Calculated properties

## Ni8Rh3Pd2H5 [C2/m]
r2SCAN results
volume of the unit cell: 340.9 Å³
number of formula units Z: 2
volume per atom: 9.470 Å³

## Mg2Ga [P-62m]
PET-MAD-S 1.6 (machine-learned potential) results
volume of the unit cell: 177.4 Å³
number of formula units Z: 3

## TiNb2S6 [P-3m1]
vdW-DF3-opt2 results
conventional cell volume (Z = 1): 167.4 Å³

## TiRhAg2 [I4/mmm]
PBEsol results
unit-cell volume: 122.2 Å³
number of atoms in the cell: 8

## NaPt4Si4 [I422]
r2SCAN results
unit-cell volume (Z = 2): 317.9 Å³

## LuAgTeSe [P2/m]
PBEsol results
cell volume V (8 atoms): 197.4 Å³

## CaCdO2 [P6_3/mmc]
r2SCANh results
conventional cell volume: 105.9 Å³
number of atoms in the cell: 8

## AlB2-type ScB2
vdW-DF-cx results
volume of the unit cell: 29.82 Å³
number of formula units Z: 1

## BeHgCuS3 [Imm2]
MACE-MPA-0 (machine-learned potential) results
unit cell volume: 231.0 Å³
number of atoms in the cell: 12

## C15H12N2O6 [P-1]
r2SCAN+rVV10 results
cell volume V (70 atoms): 644.7 Å³

## C7H6O4N3S2Cl [P1]
r2SCAN+rVV10 results
unit cell volume (23 atoms): 254.8 Å³
volume per atom: 11.08 Å³

## hexagonal diamond Si [P63/mmc]
PW91 results
unit cell volume (4 atoms): 81.74 Å³

## InSiTe3 [R-3]
r2SCAN+D3(BJ) results
volume of the conventional unit cell (hexagonal axes, Z = 6): 938.4 Å³

## YScNpO6 [P-31c]
r2SCAN+U results
volume of the unit cell (Z = 2): 247.5 Å³

## Cs2CaI4 [I4/mmm]
r2SCAN+D3(BJ) results
volume of the conventional unit cell: 706.2 Å³
number of formula units Z: 2

## La3MnFeSb3O14 [R-3m]
SevenNet-0 (machine-learned potential) results
volume of the unit cell (hexagonal axes): 903.6 Å³
number of atoms in the cell: 66
volume per atom: 13.69 Å³